DFT results

formula	space group	functional	reflectivity (450 nm) [%]	reflectivity (550 nm) [%]	reflectivity (633 nm) [%]	reflectivity (650 nm) [%]
KPtSn3	#107	DFT-r2SCAN	50	47	59	60
Sr2InAl	Amm2	DFT-r2SCAN	52	49	50	53
Ta3Nb2Au	#123	DFT-r2SCAN	51	51	60	63
ScRh4CuAl2	P4/mmm	DFT-r2SCAN	51	55	50	50
TaMo4Si3	I4/mcm	DFT-r2SCAN	48	54	56	56
LaMg8Cu4	#139	DFT-r2SCAN	60	72	70	70
Ba2AlSb2	#72	r2SCAN+rVV10	37	32	30	31
Mg2RhZn3	#166	DFT-r2SCAN	51	52	57	57